formula & symmetry & theory & result \\
\hline
hexagonal PbH$_6$C$_2$P$_2$O$_6$ & P6$_3$ & r2SCAN+rVV10 & barrier to sliding 0.08 meV/Å²; barrier to sliding, at the harder gap if there are two 0.08 meV/Å² \\
trigonal Y$_3$C$_2$ & P$\bar{3}$m1 & r2SCAN+D4 & barrier to sliding 3.27 meV/Å²; barrier to sliding, at the harder gap if there are two 3.27 meV/Å² \\
orthorhombic SiAs$_2$ & Pbam & r2SCAN+D4 & barrier to sliding 0.72 meV/Å² \\
trigonal V$_2$MgF$_{12}$ & P31c & r2SCAN+U+rVV10 & barrier to sliding 1.38 meV/Å²; barrier to sliding, at the harder gap if there are two 1.38 meV/Å² \\
rhombohedral Bi$_2$Hg$_3$Sb$_2$ & R$\bar{3}$m & r2SCAN+D4 & barrier to sliding 8.26 meV/Å²; barrier to sliding, at the harder gap if there are two 8.26 meV/Å² \\
PbSnSe2 & Amm2 & vdW-DF3-opt2 & barrier to sliding 1.73 meV/Å² \\
monoclinic AsS$_2$ & C2 & DFT (r2SCAN) & barrier to sliding 2.44 meV/Å²; barrier to sliding, at the harder gap if there are two 2.44 meV/Å² \\